At the DFT-PBEsol level, CrN$_{5}$Nb$_{3}$Ru in Imm2 (remark: another spin order may be lower) shows a magnetic moment per formula unit of 2.83 μB.